DFT results

Task: estimate the a learned potential, quasi-harmonic to first order, at constant pressure, without any electrons' part, on a structure that the potential relaxed and DFT didn't result for the tin nitride Sn3N4 (Fd-3m, no. 227).
Answer: MLIP-predicted specific heat at constant pressure at 300 K 128.1 J/(mol K)